Calculations on Cl2GdO2Y (P4mm) with DFT-r2SCAN yield a formation energy of -3.40 eV atom⁻¹.
Calculations on Al2S2Se (Imm2) with DFT-HSE06 (remark: doubtful: it includes the strain energy of another functional's geometry) yield a formation energy of -1.10 eV atom⁻¹.
With DFT-r2SCAN, we obtain for Al9Gd2Ir3 (Cmcm) a 5d orbital population per Gd atom (occupied states) of 2.5, a DOS-weighted average of E − E_F over occupied Gd 5d states of -2.44 eV, a 4f orbital population per Gd atom (occupied states) of 7.0, a DOS-weighted average of E − E_F over occupied Gd 4f states of -4.98 eV, a 5d orbital population per Ir atom (occupied states) of 8.2 and a DOS-weighted average of E − E_F over occupied Ir 5d states of -3.17 eV.
With DFT-r2SCAN, we obtain for Ca3HfRh4 (P4/mmm) an unscreened Drude ħω_p of 4.89 eV, a lowest plasmon energy of 11.09 eV, a Q_LSP (−ε′/ε″) at 633 nm of 0.68, a solar energy absorption of an opaque layer of 37 %, a visible light transmission (VLT) through a 10 nm film of 42 % and a width of the hyperbolic frequency range of 0.00 eV.
Calculations on positive charge carriers (holes) in AlGa3N4 (P-43m) with HSE06 + SOC yield a thermopower S with 1e+18 carriers/cm³ at 900 K of 799 μV/K, a thermopower S with 1e+19 carriers/cm³ at 900 K of 600 μV/K, a thermopower S with 1e+20 carriers/cm³ at 900 K of 403 μV/K and a thermopower S with 1e+21 carriers/cm³ at 900 K of 210 μV/K.
With DFT-PBEsol, we obtain for Cu4Sn2Sr (I4/mcm) a cell volume per atom of 18.1 A^3/atom.
Calculations on Cu2HfS8Zr2 (C2/m) with HSE03 yield a theoretical bandgap energy of 0.00 eV.
Calculations on La2MgMoO6 (P21/c) with DFT-HSE06 yield a max abs(m) in Mo atomic spheres of 1.04 μ_B.
Calculations on GaHfScZn (P4mm) with DFT-r2SCAN yield a crystallographic density D_x of 8.245 g/cm³, a mean distance to the closest neighbouring atom of 2.854 angstrom, a lattice parameter along the a axis of 3.286 angstrom, a lattice constant c of 6.687 angstrom and a mean distance d_avg of the 12 nearest atoms from the Ga site of 3.012 angstrom.
With r2SCAN+rVV10, we obtain for CeNa2Pb3Se6 (C2/m) a formation energy of -1.16 eV atom⁻¹.
Calculations on Mg2AlSbO6 (R3) with DFT-r2SCAN yield a distance to the convex hull of 33 meV atom⁻¹, a cohesive energy E_c of 5.25 eV atom⁻¹, a crystallographic density D_x of 4.87 g/cm³ and an energy of formation including the spin-orbit interaction of -2.582 eV atom⁻¹.
With DFT-r2SCAN, we obtain for H2NSc2 (P-3m1) a Drude plasma energy ħΩ_p of 3.89 eV, a root-mean-square Fermi velocity of 4.33 ×10⁵ m/s, a resistivity–mean free path product (ρλ) of 14.9 ×10⁻¹⁶ Ω m², a smallest principal plasma frequency of 3.72 eV, a maximum plasma frequency of 4.21 eV and a ρ_0λ along the best axis of 12.0 ×10⁻¹⁶ Ω m².
With r2SCAN+rVV10, we obtain for Ba2HfS5Zn (Cmc21) an electron mass parallel to the a-axis of 0.24 m_e, a m_e*[001] of 0.87 m_e and a m_e* along b of 3.1 m_e.
Calculations on stannite Cu2HgSiTe4 with PET-OMat-S (machine-learned potential) yield a lowest optical phonon frequency at Γ (imaginary shown as negative) of 33.32 1/cm.
Calculations on Au3Mg4Pt2 (C2/m) with DFT-r2SCAN yield a σ_abs/V for a small spherical nanoparticle in water at λ = 400–700 nm of 22 μm²/μm³ and a σ_abs/V for a small spherical nanoparticle in water at λ = 700–1350 nm of 3.5 μm²/μm³.
Calculations on HHfN (F-43m) with DFT-r2SCAN yield an isotropic Poisson ratio (VRH) of 0.276, an aggregate compressional wave velocity V_P of 5.940 km s⁻¹, a transverse acoustic velocity v_T in polycrystalline form of 3.302 km s⁻¹ and a Debye temperature from elastic constants of 507.5 K.